Q: What does r2SCAN+rVV10 give for amorphous lanthanum aluminum germanium oxide (La0.4Al0.38Ge0.22O1.61) (remark: a learned potential made the glass)?
A: The electronic dielectric constant is 3.38 and the static dielectric constant is 13.5.

Task: estimate the r2SCAN+rVV10 result for amorphous zinc tungsten gallium oxide (Zn0.65W0.2Ga0.15O1.475) (remark: a learned potential made the glass).
Answer: electronic dielectric constant 3.83 and static dielectric constant 13.6

Task: estimate the r2SCAN+rVV10 result for amorphous Ta52Hf48 oxide (remark: a learned potential made the glass).
Answer: electronic dielectric constant 4.34 and static dielectric constant 20.4

Q: What does r2SCAN+rVV10 give for amorphous indium zinc tungsten oxide (In0.61Zn0.24W0.15O1.605) (remark: a learned potential made the glass)?
A: The electronic dielectric constant is 4.46 and the static dielectric constant is 18.0.